First-principles data

According to r²SCAN+U, NiAl2O4 [P4122] (at 600 K) has a frequency at 50% cumulative lattice thermal conductivity for 100 nm grains of 125 cm-1 and a frequency at 90% cumulative lattice thermal conductivity for 100 nm grains of 302 cm-1. At the r2SCAN level, Cu2MgSiTeSe3 [Cm] (at 600 K) shows a frequency at 50% cumulative lattice thermal conductivity for 100 nm grains of 37 cm-1 and a frequency at 90% cumulative lattice thermal conductivity for 100 nm grains of 100 cm-1. At the r²SCAN+rVV10 level, FeTa₂S₆ [#8] (at a temperature of 600 K) shows a frequency at 50% cumulative lattice thermal conductivity for 100 nm grains of 63 cm-1 and a frequency at 90% cumulative lattice thermal conductivity for 100 nm grains of 136 cm-1. At the r²SCAN+rVV10 level, Ba₄HfS₆ [#167] (at a temperature of 600 K) shows a frequency at 50% cumulative lattice thermal conductivity for 100 nm grains of 41 cm-1 and a frequency at 90% cumulative lattice thermal conductivity for 100 nm grains of 104 cm-1. At the r2SCAN level, MgAlON [#29] (at a temperature of 300 K) shows a frequency at 50% cumulative lattice thermal conductivity for 100 nm grains of 210 cm-1 and a frequency at 90% cumulative lattice thermal conductivity for 100 nm grains of 393 cm-1. At the r2SCAN level, Cs₂PtC₂ [#164] (at a temperature of 600 K) shows a frequency at 50% cumulative lattice thermal conductivity for 100 nm grains of 120 cm-1 and a frequency at 90% cumulative lattice thermal conductivity for 100 nm grains of 433 cm-1. At the r2SCAN level, Li₂CdSiO₄ [#62] (at a temperature of 300 K) shows a frequency at 50% cumulative lattice thermal conductivity for 100 nm grains of 73 cm-1 and a frequency at 90% cumulative lattice thermal conductivity for 100 nm grains of 222 cm-1. According to r²SCAN+rVV10, Hf(SeO₃)₂ [#146] (at a temperature of 300 K) has a frequency at 50% cumulative lattice thermal conductivity for 100 nm grains of 53 cm-1 and a frequency at 90% cumulative lattice thermal conductivity for 100 nm grains of 308 cm-1. At the r²SCAN+U level, rutile FeF₂ (at a temperature of 300 K) shows a frequency at 50% cumulative lattice thermal conductivity for 100 nm grains of 102 cm-1 and a frequency at 90% cumulative lattice thermal conductivity for 100 nm grains of 226 cm-1. At the r2SCAN level, BaTh(PO₄)₂ [#15] (at a temperature of 600 K) shows a frequency at 50% cumulative lattice thermal conductivity for 100 nm grains of 52 cm-1 and a frequency at 90% cumulative lattice thermal conductivity for 100 nm grains of 558 cm-1. According to r²SCAN+U, ZnMnGeO₄ [#62] (at a temperature of 300 K) has a frequency at 50% cumulative lattice thermal conductivity for 100 nm grains of 68 cm-1 and a frequency at 90% cumulative lattice thermal conductivity for 100 nm grains of 199 cm-1. According to r2SCAN, Ba₄Mg(CN₂)₄F₂ [#14] (at a temperature of 300 K) has a frequency at 50% cumulative lattice thermal conductivity for 100 nm grains of 43 cm-1. At the r2SCAN level, BaGe₂O₅ [#64] (at a temperature of 600 K) shows a frequency at 50% cumulative lattice thermal conductivity for 100 nm grains of 73 cm-1 and a frequency at 90% cumulative lattice thermal conductivity for 100 nm grains of 367 cm-1. At the r2SCAN level, HfFeIrAl [F-43m] (at 300 K) shows a frequency at 50% cumulative lattice thermal conductivity for 100 nm grains of 95 cm-1 and a frequency at 90% cumulative lattice thermal conductivity for 100 nm grains of 174 cm-1. According to r²SCAN+U, Co₃O₂F₄ [#14] (at a temperature of 300 K) has a frequency at 50% cumulative lattice thermal conductivity for 100 nm grains of 103 cm-1 and a frequency at 90% cumulative lattice thermal conductivity for 100 nm grains of 232 cm-1. At the r²SCAN+U level, Li2Fe(SO4)2 [P21/c] (at 300 K) shows a frequency at 50% cumulative lattice thermal conductivity for 100 nm grains of 68 cm-1 and a frequency at 90% cumulative lattice thermal conductivity for 100 nm grains of 175 cm-1.